Q: What does r2SCAN meta-GGA give for InP(001) covered by ScPt₃?
A: The interface energy is 0.51 J/m².